DFT results

r2SCAN+rVV10 run on SnInSr2Se5 (space group Cmc21) finished: electronic density of states N(EF) with SO coupling = 0.42 per eV per atom
r2SCAN meta-GGA run on ZrInTe (space group P4/nmm) finished: electronic density of states N(EF) with SO coupling = 0.47 per eV per atom
r2SCAN meta-GGA run on HfNb3C2As2 (space group P3m1) finished: electronic density of states N(EF) with SO coupling = 0.24 per eV per atom
r2SCAN+rVV10 run on rock-salt LaTe (space group Fm-3m) finished: electronic density of states N(EF) with SO coupling = 0.69 per eV per atom